r²SCAN with HSE06 band edges gives 6H-SiC(0001) with a ScRh overlayer (remark: this method failed its lab check) an electron barrier of 1.26 eV and a hole barrier of 1.65 eV. DFT-r2SCAN gives Sr₂Ni₃Sb₄ (P4̄m2) a density of 6.68 g/cm³. DFT-r2SCAN gives La₆PdCu (I4/mmm) a magnetic moment of 0.00 μB/atom. r²SCAN+rVV10 gives CeTe₂ (P4/nmm) a states at the Fermi level of 0.22 per eV per atom.